{"formula": "Sr3B2N4", "sg": "Pm-3m", "xc": "DFT (r2SCAN)", "unit cell volume (Z = 3) [Å³]": 445.0}
{"formula": "Nb2Mn3Au", "sg": "P6_3/mmc", "xc": "HISS", "remark": "doubtful: it relaxed to a cell whose proportions differ from the given one's by over 8%", "unit cell volume (Z = 2) [Å³]": 169.4, "volume per atom [Å³]": 14.11}
{"formula": "vacancy-ordered double perovskite Rb2TeCl6", "sg": "Fm-3m", "xc": "MACE-MPA-0 (machine-learned potential)", "cell volume [Å³]": 1194, "number of atoms in the cell": 36}
{"formula": "rock-salt sodium fluoride", "xc": "PBE+D3(BJ)", "unit cell volume (8 atoms) [Å³]": 100.5}